Simulation summary

* O6Sr2VW in C2/m: r2SCAN+U G-modulus 83.1 GPa, tensile modulus 215 GPa, Poisson coefficient 0.29, theoretical density 6.82 g/cm^3, hydrostatic bulk modulus 173 GPa, universal anisotropic index 0.46
* CNbV2 in Cmcm: r2SCAN+SOC electronic density of states near the Fermi level (within about 0.2 eV) 0.451 states/eV per atom
* Sb2SeS2 in C2/m, holes: HSE06 + spin-orbit coupling Seebeck coefficient S at T = 600 K and doping concentration 1e+18 cm⁻³ 593 μV K⁻¹, Seebeck coefficient S at T = 600 K and doping concentration 1e+19 cm⁻³ 396 μV K⁻¹, Seebeck coefficient S at T = 600 K and doping concentration 1e+20 cm⁻³ 210 μV K⁻¹, Seebeck coefficient S at T = 600 K and doping concentration 1e+21 cm⁻³ 92 μV K⁻¹
* Ir2PdSn4 in R-3m, (10-11) surface, 10.8 Å film: r2SCAN+D3(BJ)-ATM (remark: doubtful: it includes the strain energy of another functional's geometry) surface formation energy 1.2 J m⁻²
* Ir3La2NiSb4 in P-4m2: r²SCAN plasma frequency 3.57 eV, r.m.s. Fermi speed 4.05 ×10⁵ m/s, ρ·λ 16.7 ×10⁻¹⁶ Ω m², plasma frequency along the direction where it is lowest 2.37 eV, largest intraband plasma frequency 4.03 eV, ρ0λ along the best axis 13.4 ×10⁻¹⁶ Ω m²
* AgPu2RbTe4 in Cmcm: r2SCAN+rVV10 hull distance 0.0 meV atom⁻¹, cohesive energy per atom 3.87 eV per atom, theoretical density 7.23 g/cm^3, spin-orbit-corrected formation energy per atom -1.163 eV per atom
* Rb4SrU3S12 in Im-3m: r2SCAN+rVV10 hull distance 76 meV atom⁻¹, cohesive energy per atom 4.54 eV per atom, theoretical density 4.43 g/cm^3, spin-orbit-corrected formation energy per atom -1.549 eV per atom
* RhS5Sb3Se3 in Cm: r2SCAN+rVV10 lattice parameter a 12.60 Å, unit cell dimension b 7.349 Å, length of lattice vector c 7.351 Å, theoretical density 5.152 g/cm^3, ⟨dNN⟩ 2.516 Å, angle between the a and c axes of the conventional cell 125.0 deg